1. Sr₂NiSn₂ (C2/m): r²SCAN bare plasma frequency ωpl 2.91 eV, vF,rms 3.83 ×10⁵ m/s, resistivity–mean free path product (ρλ) 24.7 ×10⁻¹⁶ Ω m², minimum plasma frequency 1.99 eV, maximum plasma energy ħω_p 3.81 eV, resistivity scaling figure of merit ρλ for the best axis 15.3 ×10⁻¹⁶ Ω m²
2. TiNi (Pnma): r²SCAN bare plasma frequency ωpl 2.12 eV, vF,rms 2.23 ×10⁵ m/s, resistivity–mean free path product (ρλ) 27.1 ×10⁻¹⁶ Ω m², minimum plasma frequency 1.78 eV, maximum plasma energy ħω_p 2.36 eV, resistivity scaling figure of merit ρλ for the best axis 23.0 ×10⁻¹⁶ Ω m²
3. ScRhGa (P-62m): r²SCAN bare plasma frequency ωpl 3.21 eV, vF,rms 3.38 ×10⁵ m/s, resistivity–mean free path product (ρλ) 17.8 ×10⁻¹⁶ Ω m², minimum plasma frequency 2.70 eV, maximum plasma energy ħω_p 4.05 eV, resistivity scaling figure of merit ρλ for the best axis 11.5 ×10⁻¹⁶ Ω m²
4. Y3Rh2Si3 (Cmcm): r²SCAN bare plasma frequency ωpl 2.27 eV, vF,rms 2.79 ×10⁵ m/s, resistivity–mean free path product (ρλ) 28.4 ×10⁻¹⁶ Ω m², minimum plasma frequency 1.86 eV, maximum plasma energy ħω_p 2.80 eV, resistivity scaling figure of merit ρλ for the best axis 19.8 ×10⁻¹⁶ Ω m²
5. Y₃Mg₃NiPt₂ (P-62m): r²SCAN bare plasma frequency ωpl 3.29 eV, vF,rms 3.12 ×10⁵ m/s, resistivity–mean free path product (ρλ) 16.4 ×10⁻¹⁶ Ω m², minimum plasma frequency 2.62 eV, maximum plasma energy ħω_p 4.34 eV, resistivity scaling figure of merit ρλ for the best axis 9.31 ×10⁻¹⁶ Ω m²
6. CaY₂Te₃ (Immm): r²SCAN+rVV10 bare plasma frequency ωpl 4.34 eV, vF,rms 6.94 ×10⁵ m/s, resistivity–mean free path product (ρλ) 18.7 ×10⁻¹⁶ Ω m², minimum plasma frequency 3.64 eV, maximum plasma energy ħω_p 4.72 eV, resistivity scaling figure of merit ρλ for the best axis 16.5 ×10⁻¹⁶ Ω m²
7. YTiIr (P4/nmm): r²SCAN bare plasma frequency ωpl 3.20 eV, vF,rms 2.49 ×10⁵ m/s, resistivity–mean free path product (ρλ) 13.1 ×10⁻¹⁶ Ω m², minimum plasma frequency 2.90 eV, maximum plasma energy ħω_p 3.34 eV, resistivity scaling figure of merit ρλ for the best axis 12.6 ×10⁻¹⁶ Ω m²
8. Ag₆AuBi (P4/mmm): r²SCAN bare plasma frequency ωpl 6.31 eV, vF,rms 9.98 ×10⁵ m/s, resistivity–mean free path product (ρλ) 13.0 ×10⁻¹⁶ Ω m², minimum plasma frequency 6.23 eV, maximum plasma energy ħω_p 6.34 eV, resistivity scaling figure of merit ρλ for the best axis 12.8 ×10⁻¹⁶ Ω m²